Computed values

Formula  Symmetry  System  Functional  Remark  Result
LiSn(NH2)3  P2_1/c  -  r2SCAN+rVV10  without LO-TO splitting  top zone-centre optical mode 3559 cm-1
Ra2TeSe  R-3m  -  r2SCAN+rVV10  -  energy offset between the first and second valence bands 0.00 eV
Ba2In2Sn3  C2/m  -  r2SCAN meta-GGA  -  first-neighbor distance r(Sn–Sn) 2.96 angstrom; d_NN(In–Sn) 3.03 angstrom; d_NN(Ba–In) 3.57 angstrom
Gd3CdAlS7  P6_3  -  r2SCAN meta-GGA  -  average net Bader charge per Gd atom 1.97 e; average net Bader charge per Cd atom 0.91 e; average net Bader charge per Al atom 2.35 e; average net Bader charge per S atom -1.31 e
CdCl2  P-3m1  -  r2SCAN+rVV10  -  per-atom electron population of the occupied Cd(4d) states 10; mean energy of the filled cadmium 4d states measured from the valence band edge -6.32 eV; per-atom electron population of the occupied Cl(3p) states 5.6; mean energy of the filled chlorine 3p states measured from the valence band edge -1.32 eV
TlLiZn3O4  Cm  with the lattice vectors of TlLiCd3O4  r2SCAN+D4  doubtful: a control may not isolate what it is meant to, or may not be quite as described  average electronic part of the relative permittivity 4.705
interface of GaP0.875As0.125 with AlP0.875As0.125, strained to AlP (001)  -  -  HSE06 + spin-orbit coupling  -  conduction band offset ΔE_c (positive if lower in GaP0.875As0.125) -0.601 eV; valence band offset ΔE_v (positive if lower in AlP0.875As0.125) 0.580 eV; calculated bandgap of GaP0.875As0.125 2.147 eV; calculated bandgap of AlP0.875As0.125 2.126 eV
AuGaS2  R-3m  -  PET-OMAD-S (machine-learned potential)  without LO-TO splitting  top zone-centre optical mode 439 cm-1
Cs2LiVO4  Cmc21  holes  r2SCAN + spin-orbit coupling  The holes are so heavy that they may hop rather than move in bands, which the calculation assumes  thermopower at 600 K for a doping level of 1e+18 cm⁻³ 826 μV K⁻¹; thermopower at 600 K for a doping level of 1e+19 cm⁻³ 627 μV K⁻¹; thermopower at 600 K for a doping level of 1e+20 cm⁻³ 429 μV K⁻¹; thermopower at 600 K for a doping level of 1e+21 cm⁻³ 230 μV K⁻¹
amorphous Si–N–O (36.4 at.% Si, 18.2 at.% N and 45.5 at.% O)  -  silicon-site tellurium (TeSi), avg. over sites  HSE06 hybrid DFT  this method failed its lab check in oxides; a learned potential made the glass; HSE06 spreads holes too much in silica; the carrier often lies away from the defect  (0/+) level relative to the valence band maximum 0.56 eV; (0/+) level's depth below the conduction band minimum 4.89 eV
LiMnOTe  Pmma  -  r2SCAN meta-GGA  -  Mn-site μ_spin magnitude (incl. SOC) 3.16 Bohr magnetons
Ca3Fe2N4  Imm2  evaluated at temperature T = 600 K  r2SCAN meta-GGA  -  lattice thermal conductivity along the a axis 1.8 W/mK; phonon thermal conductivity along b 2.6 W/mK; κ_lat (c axis) 1.2 W/mK